Simulation summary

Ga₃Al₂InN₆ (space group P1); PET-MAD-S 1.6+D3(BJ) (machine-learned potential); cell volume V (Z = 1): 138.7 Å³
Al₂Au₂U (space group P4/nmm); r2SCAN; unit cell volume (10 atoms): 199.2 Å³; volume per atom: 19.92 Å³
PdInCl7 (space group C2/m); r²SCAN+rVV10; unit cell volume: 888.8 Å³; number of atoms in the cell: 36
Ti₂SrBaO₆ (space group R3m); PBE; volume of the conventional unit cell (hexagonal axes, 30 atoms): 388.0 Å³
CrCaTeO₆ (space group Cc); r²SCAN+U; unit cell volume (36 atoms): 451.4 Å³
Ni₂LaMgAs₂ (space group P3̄m1); HISS; unit cell volume (6 atoms): 102.2 Å³
Sn₂Sc₂Mg₂O₉ (space group P3̄c1); HSE06; conventional cell volume: 343.2 Å³; number of atoms in the cell: 30
Zn3SiP2Se2 (space group P-4m2); r²SCAN+rVV10; unit-cell volume (8 atoms): 163.8 Å³; volume per atom: 20.48 Å³
Ge₂SeTe (space group Cm); PET-OMat-S (machine-learned potential); volume of the unit cell: 209.5 Å³; number of formula units Z: 2
PbSc2O4 (space group Pmmn); r²SCAN+rVV10; volume of the conventional unit cell: 204.7 Å³; number of atoms in the cell: 14
CrAsO3 (space group Pnma); r2SCAN; cell volume V: 210.4 Å³; number of atoms in the cell: 20
NaNb₂O₈P (space group P2₁2₁2₁); r2SCAN; unit-cell volume: 649.9 Å³; number of atoms in the cell: 48; volume per atom: 13.54 Å³
Hg₂ZnMg₃O₆ (space group C2); MACE-MPA-0 (machine-learned potential); conventional cell volume (Z = 2): 337.2 Å³
MnP-type NiSi (space group Pnma); PBEsol; cell volume V (8 atoms): 94.41 Å³
ZrNiS₂ (space group P3m1); r²SCAN+rVV10; volume of the conventional unit cell (Z = 1): 67.28 Å³
Mn3NiS6 (space group R-3); r2SCAN (remark: doubtful); volume of the unit cell (hexagonal axes, 30 atoms): 513.5 Å³
Li2TaO3 (space group Immm); r2SCAN; cell volume V: 109.4 Å³; number of formula units Z: 2; volume per atom: 9.116 Å³
SnIn₂MgO₆ (space group P6̄m2); SG4; cell volume V: 126.7 Å³; number of formula units Z: 1; volume per atom: 12.67 Å³
Al₃BP₃Sb (space group Amm2); PBEsol; cell volume (Z = 2): 318.1 Å³
W₂MoNbSe₈ (space group Pmm2); LDA; cell volume: 238.9 Å³; number of atoms in the cell: 12
Ru₆Sc₂C (space group Fm3̄m); LDA; volume of the conventional unit cell (36 atoms): 481.0 Å³
Zn2SeS (space group P-4m2); LDA; unit-cell volume (4 atoms): 80.54 Å³
RbClF₄ (space group I4/mcm); r²SCAN+rVV10; conventional cell volume (Z = 4): 433.7 Å³
Cd₃ZnGe₄N₈ (space group P1); PBEsol; unit cell volume: 202.3 Å³; number of formula units Z: 1
perovskite GaNdO₃; HSE06; volume of the unit cell (20 atoms): 231.0 Å³; volume per atom: 11.55 Å³
Al₃Ag₃Y₃SrBa₂ (space group Imm2); SevenNet-0 (machine-learned potential); volume of the unit cell (Z = 2): 683.8 Å³
Ga₅InN₄As₂ (space group P1); HSE06; conventional cell volume: 182.1 Å³; number of formula units Z: 1
SnSr₂S₃F₂ (space group Pnma); r²SCAN+D4; unit cell volume (Z = 4): 665.6 Å³
InAu₂Lu (space group Fm3̄m); r2SCAN; unit cell volume: 323.2 Å³; number of atoms in the cell: 16
SnSb₂Te₃I₂ (space group R3̄m); r²SCAN+rVV10; conventional cell volume (hexagonal axes): 858.5 Å³; number of formula units Z: 3; volume per atom: 35.77 Å³
BiMoN3 (space group Cmcm); HSE06; conventional cell volume: 289.8 Å³; number of atoms in the cell: 20
MoNb₂Ge₂ (space group P4/mbm); AM05; unit cell volume: 159.9 Å³; number of formula units Z: 2